DFT results

Task: estimate the r2SCAN+rVV10 result for perovskite YScO3(100) on monoclinic ZrSe3(001).
Answer: work of separation 0.458 J/m², shortest distance across 3.18 Å and interface dipole 0.245 eV

Task: estimate the r²SCAN result for Ba2MgIrO6 (No. 225).
Answer: shear modulus 80.3 GPa, Young's modulus 201 GPa, Poisson ratio 0.25, density 7.39 g/cm³, hydrostatic bulk modulus 134 GPa and universal anisotropy index 0.13

Q: What does r²SCAN give for Mn3Rh3Pt2 (Cmmm)?
A: The formation energy is -0.45 eV per atom.

Q: What does r2SCAN+U give for ScV2O6 (No. 8)?
A: The energy above hull is 54 meV/atom and the density is 3.99 g/cm³.

Q: What does MS2 give for TiAuGa (F-43m)?
A: The hole mass (harmonic mean over directions) is 1.222 m_e.

Task: estimate the PBEsol+DMFT result for TiMo4Ru (No. 12).
Answer: largest lasting moment of a d shell in the paramagnet 0.116 μB, largest instantaneous moment of a d shell 1.762 μB and mass enhancement of the quasiparticles 1.135

Q: What does r²SCAN give for Ca2RuRhGe2 (No. 115)?
A: The quadrupole coupling size (Ge) is 9.72 MHz and the highest NQR line (Ge) is 1.62 MHz.

Task: estimate the r2SCAN+rVV10 result for In(IO3)2(OH)·H2O (No. 2).
Answer: shear modulus 20.5 GPa, Young's modulus 50.7 GPa, Poisson ratio 0.24, density 4.76 g/cm³, hydrostatic bulk modulus 25.5 GPa and universal anisotropy index 2.2

Q: What does HSE06+SOC give for electrons in Nb2FePdSn2 (No. 122)?
A: The Seebeck coefficient at 900 K (doping 1e+18 per cm³) is -200 μV/K, the Seebeck coefficient at 900 K (doping 1e+19 per cm³) is -450 μV/K, the Seebeck coefficient at 900 K (doping 1e+20 per cm³) is -299 μV/K and the Seebeck coefficient at 900 K (doping 1e+21 per cm³) is -134 μV/K.

Q: What does r2SCAN+SOC give for electrons in Ba2As6O11 (No. 1)?
A: The Seebeck coefficient at 300 K (doping 1e+18 per cm³) is -695 μV/K, the Seebeck coefficient at 300 K (doping 1e+19 per cm³) is -497 μV/K, the Seebeck coefficient at 300 K (doping 1e+20 per cm³) is -298 μV/K and the Seebeck coefficient at 300 K (doping 1e+21 per cm³) is -101 μV/K.

Task: estimate the SCAN+rVV10 result for Ga4AlP3As2 (No. 160).
Answer: computed smallest direct gap 1.429 eV

Task: estimate the r2SCAN with HSE06 band edges result for Si on Se's site in Mg2SiSe4 (Pnma) (site 8d at 0.17 0.52 0.25) (remark: further charges may be stable).
Answer: zero phonon line (electron capture at charge +1) 1.64 eV, relaxation energy (electron capture at charge +1) 0.57 eV, mean phonon energy (electron capture at charge +1) 32 meV, lower bound on the Huang Rhys factor (electron capture at charge +1) 18.0, classical barrier to nonradiative capture (electron capture at charge +1) 0.50 eV and emission peak if radiative (electron capture at charge +1) 1.07 eV

Q: What does MACE-MPA-0+D3(BJ) (machine-learned potential) give for SnWMoS6 (Cm) (-1% uniaxial strain along [010])?
A: The lowest optical phonon at the zone centre (negative if imaginary) is 43.15 cm⁻¹.

Task: estimate the r²SCAN result for Ca4Ni2CuC5 (No. 12).
Answer: electrons per atom (filled shells, Ni 3d) 8.8, band centre from the Fermi level (filled shells, Ni 3d) -2.40 eV, electrons per atom (filled shells, Cu 3d) 9.6, band centre from the Fermi level (filled shells, Cu 3d) -3.44 eV, electrons per atom (filled shells, C 2p) 3.6 and band centre from the Fermi level (filled shells, C 2p) -4.92 eV

Q: What does r²SCAN give for K3ScV2O8 (P-3m1)?
A: The bulk modulus is 56 GPa.

Q: What does GGA-PBEsol give for KPtH3 (No. 194) (with the lattice vectors of KPdH3) (remark: doubtful)?
A: The density of states within about 0.2 eV of the Fermi level is 0.084 states/eV per atom.

Q: What does r²SCAN give for ScMnP (No. 189)?
A: The electrons per atom (filled shells, Sc 3d) is 2.1, the band centre from the Fermi level (filled shells, Sc 3d) is -2.29 eV, the electrons per atom (filled shells, Mn 3d) is 5.8, the band centre from the Fermi level (filled shells, Mn 3d) is -2.45 eV, the electrons per atom (filled shells, P 3p) is 4.1 and the band centre from the Fermi level (filled shells, P 3p) is -4.18 eV.

Q: What does r²SCAN give for Ti5IrPd4 (No. 123)?
A: The elastic constant (C11) is 298 GPa, the elastic constant (C12) is 81.0 GPa, the elastic constant (C13) is 143 GPa, the elastic constant (C33) is 260 GPa, the elastic constant (C44) is 79.4 GPa and the elastic constant (C66) is 35.0 GPa.

Q: What does GGA-PBEsol give for A15 V3Ge (Pm-3n)?
A: The net magnetic moment is 0.00 μB per atom.

Q: What does r²SCAN give for Zr10Ga6N (No. 162)?
A: The computed band gap is 0.00 eV.

Task: estimate the r²SCAN result for SmRh3Si2 (No. 191).
Answer: highest mode slope 4.2 cm-1/GPa, highest mode Gruneisen parameter 1.87, least Gruneisen parameter of modes from 50 cm-1 0.2 and bulk modulus 186 GPa

Task: estimate the rVV10 result for InGaS2 (No. 160).
Answer: lowest optical phonon at the zone centre (negative if imaginary) 22.56 cm⁻¹

Q: What does r²SCAN give for Ta4BeB3 (No. 38)?
A: The density is 13.71 g/cm³, the energy above competing phases is -20 meV/atom, the cohesive energy is 7.56 eV/atom and the states at Fermi level is 0.20 per eV per atom.

Task: estimate the r2SCAN+rVV10 result for C7H2F4N2O (No. 14).
Answer: energy above hull 234 meV/atom, cohesive energy 5.31 eV/atom and density 2.00 g/cm³